r2SCAN run on TaAu5 in C2/m finished: lowest Γ-point phonon frequency excluding acoustic modes (imaginary reported as negative) = 33.47 cm⁻¹